PBE0 with 50% exact exchange run on triclinic CaSr3B8O16 in P1, #1, share: 50 finished: PBE0 gap (50% EXX) = 11.52 eV